Calculated properties

Within LDA, PbSi₃CGe₃ in Pmm2 is found to have a unit-cell volume (8 atoms) of 160.4 Å³. Within r2SCAN, Hg₂Cd₃Se₅ in I4̄m2 is found to have a unit-cell volume of 582.5 Å³, a number of formula units Z of 2 and a volume per atom of 29.13 Å³. Within r2SCAN+rVV10, BaHSeI in P63mc is found to have a unit-cell volume (Z = 2) of 277.9 Å³. SrMgPd4Sn2 in R-3m was studied in r2SCAN, where its unit-cell volume (hexagonal axes, 24 atoms) equals 481.9 Å³. Within MS1, Li₂KF₃ in I4/mmm is found to have a unit-cell volume (12 atoms) of 138.7 Å³. SnCuPd₂ in P4/mmm was studied in optB88-vdW, where its unit-cell volume (Z = 1) equals 65.34 Å³ and its volume per atom equals 16.33 Å³. Zn₆Mo in Fm3̄m was studied in PBEsol, where its unit-cell volume (Z = 4) equals 436.5 Å³ and its volume per atom equals 15.59 Å³. Ga₂FeMn in R3̄m was studied in r2SCAN, where its unit-cell volume (hexagonal axes) equals 2154 Å³ and its number of atoms in the cell equals 156. germanium ditelluride (GeTe₂) in Ibam was studied in r2SCAN+rVV10, where its unit-cell volume (12 atoms) equals 414.7 Å³. titanium dioxide (TiO₂) in P3₂21 was studied in rigid-ion Morse (force field), where its unit-cell volume (Z = 3) equals 172.7 Å³. AlIrNbLi in F4̄3m was studied in r2SCAN+SOC, where its unit-cell volume equals 231.3 Å³, its number of atoms in the cell equals 16 and its volume per atom equals 14.45 Å³. Within r2SCAN, Al₂Ca₃Si₂ in Immm is found to have a unit-cell volume of 341.9 Å³ and a number of formula units Z of 2. Within HSE06, alpha-strontium metatantalate is found to have a unit-cell volume of 474.8 Å³ and a number of atoms in the cell of 36. Within PBEsol, B1 niobium carbide is found to have a unit-cell volume of 87.71 Å³ and a number of atoms in the cell of 8. silicon monoselenide (SiSe) in C2 was studied in r2SCAN+rVV10, where its unit-cell volume equals 1493 Å³ and its number of atoms in the cell equals 64. BiKF₄ in P4/mmm was studied in SevenNet-l3i5 (machine-learned potential), where its unit-cell volume equals 101.4 Å³ and its number of atoms in the cell equals 6. Within AM05, alpha-manganese molybdate in C2/m is found to have a unit-cell volume of 668.6 Å³ and a number of atoms in the cell of 48. Within PET-OMat-S (machine-learned potential), simple cubic antimony is found to have a unit-cell volume of 29.62 Å³ and a number of atoms in the cell of 1. Pb2SSe in P4/mmm was studied in AM05, where its unit-cell volume equals 111.2 Å³ and its number of formula units Z equals 1. Within r2SCAN, Ni₃Y in P3m1 is found to have a unit-cell volume of 338.6 Å³ and a number of formula units Z of 6. zinc cyanamide (ZnCN₂) in R3̄m was studied in WC, where its unit-cell volume (hexagonal axes, Z = 3) equals 126.8 Å³ and its volume per atom equals 10.56 Å³. NiSiP₂ in P4̄m2 was studied in LDA, where its unit-cell volume equals 64.68 Å³ and its number of atoms in the cell equals 4. PtTaS₄ in P2/m was studied in LDA, where its unit-cell volume (6 atoms) equals 110.4 Å³ and its volume per atom equals 18.40 Å³. Within PBE+D3(BJ), MoW₂TaSe₈ in P6̄m2 is found to have a unit-cell volume of 242.4 Å³ and a number of formula units Z of 1.